Calculated properties

[DFT-r2SCAN] rhombohedral Sc3N2 (R-3m): ρλ along the c-axis = 66.75 10⁻¹⁶ Ω m²
[DFT-r2SCAN] rhombohedral Mg2AuAl3 (R-3m) (remark: doubtful): ρλ along the c-axis = 12.07 10⁻¹⁶ Ω m²
[DFT-PBEsol] tetragonal RuRh2Zn (I-4m2): ρλ along the c-axis = 11.16 10⁻¹⁶ Ω m², ν_VRH = 0.323, longitudinal sound speed in the polycrystalline material = 5.806 km/s, transverse elastic wave velocity in the polycrystal = 2.968 km/s, Debye temperature ΘD from the average sound velocity = 417.2 K
[DFT-r2SCAN] Hf2Nb2In (I4/mmm): ρλ along the c-axis = 44.01 10⁻¹⁶ Ω m²
[DFT-PBEsol] LaGe2Al2 (I4/mmm): ρλ along the c-axis = 7.279 10⁻¹⁶ Ω m²
[DFT-r2SCAN] Mg2Ga (P63/mmc): ρλ along the c-axis = 10.13 10⁻¹⁶ Ω m²
[DFT-r2SCAN] tetragonal TiNbAs (P4/nmm), on the lattice of ScNbAs: ρλ along the c-axis = 19.83 10⁻¹⁶ Ω m²
[DFT-r2SCAN] hexagonal SrMg2Ag3 (P6/mmm): ρλ along the c-axis = 7.772 10⁻¹⁶ Ω m²